Formula, Symmetry, Theory, Result
rhombohedral CsNa2SbCl6, R3, r2SCAN+rVV10, EFG tensor eigenvalue Vzz for Cs 5.59 ×10²¹ V/m²; η of the EFG at Cs 0.00; Cs quadrupolar coupling magnitude 0.464 MHz; highest ν_NQR(Cs) 0.099 MHz; EFG tensor eigenvalue Vzz for Sb -4.53 ×10²¹ V/m²; η of the EFG at Sb 0.00
monoclinic Na5SrTaP4, Cc, r2SCAN, EFG tensor eigenvalue Vzz for Sr -5.17 ×10²¹ V/m²; η of the EFG at Sr 0.02; Sr quadrupolar coupling magnitude 38.1 MHz; highest ν_NQR(Sr) 6.35 MHz; EFG tensor eigenvalue Vzz for Ta -4.95 ×10²¹ V/m²; η of the EFG at Ta 0.36
BiScNbO6, P42nm, r2SCAN, EFG tensor eigenvalue Vzz for Bi 10.5 ×10²¹ V/m²; η of the EFG at Bi 0.81; Bi quadrupolar coupling magnitude 108 MHz; highest ν_NQR(Bi) 16.9 MHz; EFG tensor eigenvalue Vzz for Sc 2.55 ×10²¹ V/m²; η of the EFG at Sc 0.36
monoclinic AgRhF6, P2_1/c, r2SCAN, EFG tensor eigenvalue Vzz for Ag -14.1 ×10²¹ V/m²; η of the EFG at Ag 0.25; EFG tensor eigenvalue Vzz for Rh -16.2 ×10²¹ V/m²; η of the EFG at Rh 0.39
monoclinic Sc2ZnGa2, C2/m, r2SCAN, EFG tensor eigenvalue Vzz for Zn 3.67 ×10²¹ V/m²; η of the EFG at Zn 0.43; Zn quadrupolar coupling magnitude 10.8 MHz; highest ν_NQR(Zn) 3.14 MHz
spiroffite (Mn2Te3O8), -, r2SCAN+U, EFG tensor eigenvalue Vzz for Mn -2.14 ×10²¹ V/m²; η of the EFG at Mn 0.33; Mn quadrupolar coupling magnitude 17.1 MHz; highest ν_NQR(Mn) 5.02 MHz
Sc5CoGa2, Pbam, r2SCAN, EFG tensor eigenvalue Vzz for Co 3.13 ×10²¹ V/m²; η of the EFG at Co 0.87; Co quadrupolar coupling magnitude 31.8 MHz; highest ν_NQR(Co) 6.26 MHz; EFG tensor eigenvalue Vzz for Ga 6.86 ×10²¹ V/m²; η of the EFG at Ga 0.03
monoclinic Sr2AmRuO6, P2_1/c, r2SCAN, EFG tensor eigenvalue Vzz for Sr -4.63 ×10²¹ V/m²; η of the EFG at Sr 0.25; Sr quadrupolar coupling magnitude 34.2 MHz; highest ν_NQR(Sr) 5.67 MHz; EFG tensor eigenvalue Vzz for Ru 4.89 ×10²¹ V/m²; η of the EFG at Ru 0.80
rhombohedral Li6TeO6, R-3, r2SCAN, EFG tensor eigenvalue Vzz for Li -0.168 ×10²¹ V/m²; η of the EFG at Li 0.29; Li quadrupolar coupling magnitude 0.162 MHz; highest ν_NQR(Li) 0.082 MHz; EFG tensor eigenvalue Vzz for Te 0.92 ×10²¹ V/m²; η of the EFG at Te 0.00
orthorhombic Y2Co2In, Immm, r2SCAN, EFG tensor eigenvalue Vzz for In 7.51 ×10²¹ V/m²; η of the EFG at In 0.23; In quadrupolar coupling magnitude 140 MHz; highest ν_NQR(In) 23.3 MHz
C10H9AuBrNS, P-1, r2SCAN+rVV10, EFG tensor eigenvalue Vzz for N -4.58 ×10²¹ V/m²; η of the EFG at N 0.12; N quadrupolar coupling magnitude 2.26 MHz; highest ν_NQR(N) 1.76 MHz; EFG tensor eigenvalue Vzz for S 17.1 ×10²¹ V/m²; η of the EFG at S 0.54
Y2RhAgGa4, Amm2, r2SCAN, EFG tensor eigenvalue Vzz for Rh -4.53 ×10²¹ V/m²; η of the EFG at Rh 0.93; EFG tensor eigenvalue Vzz for Ag 4.27 ×10²¹ V/m²; η of the EFG at Ag 0.03